First-principles data

CuHfTa2S6 (space group P63/mcm) was studied in r²SCAN+rVV10, where its unit cell volume (Z = 2) equals 357.2 Å³.
Within HSE06, orthorhombic Ba3SiO (space group Imma) is found to have a volume of the unit cell of 614.5 Å³ and a number of atoms in the cell of 20.
tetragonal Sr5Sn2Bi intermetallic (space group I4/mcm) was studied in r²SCAN+rVV10, where its unit cell volume equals 1186 Å³, its number of formula units Z equals 4 and its volume per atom equals 37.07 Å³.
orthorhombic In2GaSb2P (space group Imm2) was studied in MACE-MPA-0 (machine-learned potential), where its unit cell volume equals 366.0 Å³, its number of formula units Z equals 2 and its volume per atom equals 30.50 Å³.
rhombohedral Cs3AsS3 (space group R3m) was studied in r²SCAN+D4, where its unit cell volume (hexagonal axes, Z = 3) equals 731.7 Å³.
Within PET-OMat-S (machine-learned potential), monoclinic Cu2Ni3Sn2 intermetallic (space group Cm) is found to have a cell volume V of 217.0 Å³ and a number of atoms in the cell of 14.
orthorhombic PbGe2SiO8 (space group Pmmm) was studied in SevenNet-l3i5 (machine-learned potential), where its unit cell volume equals 126.6 Å³ and its number of formula units Z equals 1.
Within rev-vdW-DF2, monoclinic CuAsTe (space group P2_1/m) is found to have a unit cell volume of 270.5 Å³, a number of formula units Z of 4 and a volume per atom of 22.54 Å³.